Calculated properties

Q: What does PBEsol on HSE06 bands + spin-orbit coupling give for holes in alpha-Al2O3 (space group R-3c)?
A: The density of states mass of all valleys at 300 K is 4.5 m_e, the effective density of states at 300 K is 24 ×10¹⁹ per cm³, the modelled Seebeck coefficient at 1e18 per cm3 at 300 K is 670 μV/K, the modelled highest power factor at 300 K is 17 μW/(cm K²), the electronic permittivity is 3.00 and the static permittivity is 9.5.

Task: estimate the PBEsol on HSE06 bands result for electrons in the conduction band of GaAl3P4 (space group P-43m).
Answer: density of states mass of all valleys at 300 K 1.1 m_e, effective density of states at 300 K 2.9 ×10¹⁹ per cm³, modelled Seebeck coefficient at 1e18 per cm3 at 300 K -440 μV/K, modelled highest power factor at 300 K 30 μW/(cm K²), electronic permittivity 7.80 and static permittivity 10.0

Task: estimate the PBEsol on HSE06 bands + spin-orbit coupling result for p-type carriers in 1T-ZrS2.
Answer: density of states mass of all valleys at 300 K 2.8 m_e, effective density of states at 300 K 12 ×10¹⁹ per cm³, modelled Seebeck coefficient at 1e18 per cm3 at 300 K 540 μV/K, modelled highest power factor at 300 K 8.0 μW/(cm K²), electronic permittivity 8.20 and static permittivity 37.3